First-principles data

[r2SCAN] Ta2Co in I4/mcm: logarithmic average phonon frequency ω_log in r2SCAN = 14.8 meV, clean-limit London penetration depth (r2SCAN) = 67 nm, r2SCAN superconducting coherence length in the clean limit = 186 nm, spread of SC gap Δ(k) over the FS, r2SCAN = 43 %, twice the first moment of the Eliashberg function α²F(ω) in r2SCAN = 174 meV²
[r2SCAN] LaCuO3 in R-3c: logarithmic average phonon frequency ω_log in r2SCAN = 31.1 meV, clean-limit London penetration depth (r2SCAN) = 56 nm, r2SCAN superconducting coherence length in the clean limit = 988 nm, twice the first moment of the Eliashberg function α²F(ω) in r2SCAN = 673 meV², μ₀H_c(0 K) = 5 mT